Computed values

We ran DFT (r2SCAN) on intermetallic Zr2TiIr2In3 (space group #38) and found that its conventional cell volume (Z = 2) is 309.6 Å³.
We ran r2SCAN+rVV10 on ScGeSi (space group Cmcm) and found that its conventional cell volume (12 atoms) is 210.1 Å³.
When barium gadolinium manganese oxide (BaGd2MnO5) (space group #127) is calculated with PBE+U, the conventional cell volume is 267.7 Å³ and the number of atoms in the cell is 18.
We ran r2SCAN+U on chromium ruthenium oxide (CrRuO4) (space group #109) and found that its conventional cell volume (24 atoms) is 245.3 Å³ and its volume per atom is 10.22 Å³.
When lithium hafnium tungsten oxide (Li2HfWO6) (space group #148) is calculated with vdW-DF3-opt2, the conventional cell volume (hexagonal axes) is 322.4 Å³ and the number of formula units Z is 3.
We ran PET-OMat-S (machine-learned potential) on scandium manganese tin carbide (ScMn5Sn2C2) (space group #139) and found that its conventional cell volume is 263.1 Å³ and its number of atoms in the cell is 20.
When vanadium disilicide (space group #139) is calculated with DFT (r2SCAN), the conventional cell volume is 76.08 Å³ and the number of formula units Z is 2.
When ferroelectric lithium tantalate (space group #161) is calculated with DFT (r2SCAN), the conventional cell volume (hexagonal axes) is 315.3 Å³ and the number of formula units Z is 6.
We ran r2SCAN+rVV10 on Ba2CdSe3 (space group Pnma) and found that its conventional cell volume is 745.0 Å³ and its number of atoms in the cell is 24.
When hafnium(IV) nitride (space group #220) is calculated with PW91, the conventional cell volume (Z = 4) is 435.8 Å³.
We ran r2SCAN+rVV10 on MgH2 (space group P-3m1) and found that its conventional cell volume (Z = 3) is 99.81 Å³ and its volume per atom is 11.09 Å³.
We ran PW91 on rock-salt scandium nitride and found that its conventional cell volume is 91.95 Å³ and its number of formula units Z is 4.
When indium scandium oxide (InScO3) (space group #161) is calculated with DFT (PBE), the conventional cell volume (hexagonal axes, 30 atoms) is 378.9 Å³.
When lithium barium sulfide (Li2BaS2) (space group #139) is calculated with r2SCAN+rVV10, the conventional cell volume is 200.4 Å³, the number of atoms in the cell is 10 and the volume per atom is 20.04 Å³.
We ran r2SCAN+U+rVV10 on nickel vanadium molybdenum oxide (Ni2V4MoO15) (space group #2) and found that its conventional cell volume (44 atoms) is 491.0 Å³.
We ran GAM on CaF2-type chromium dioxide and found that its conventional cell volume is 110.1 Å³ and its number of atoms in the cell is 12.
We ran MACE-MPA-0 (machine-learned potential) on Cs2MnF2I4 (space group #139) and found that its conventional cell volume is 729.7 Å³ and its number of formula units Z is 2.
When nickel aluminum boride (NiAlB) (space group #62) is calculated with DFT (PBE), the conventional cell volume is 120.5 Å³ and the number of formula units Z is 4.
When ruthenium silicide (RuSi2) (space group #225) is calculated with DFT-LDA, the conventional cell volume (12 atoms) is 176.6 Å³.
When intermetallic Lu2IrGa8 (space group #123) is calculated with DFT (r2SCAN), the conventional cell volume is 196.0 Å³ and the number of atoms in the cell is 11.
When defect chalcopyrite cadmium indium telluride (space group #82) is calculated with SevenNet-l3i5+D3(BJ) (machine-learned potential), the conventional cell volume (14 atoms) is 485.6 Å³.
When cesium lead tin oxide (Cs8Pb7SnO12) (space group #1) is calculated with hybrid DFT (HSE06), the conventional cell volume is 961.8 Å³ and the number of atoms in the cell is 28.
When L12 Fe3Ga is calculated with DFT (PBEsol), the conventional cell volume is 47.34 Å³, the number of formula units Z is 1 and the volume per atom is 11.83 Å³.
We ran PET-OMAD-S (machine-learned potential) on intermetallic PdCuZn2 (space group #123) and found that its conventional cell volume (4 atoms) is 52.25 Å³.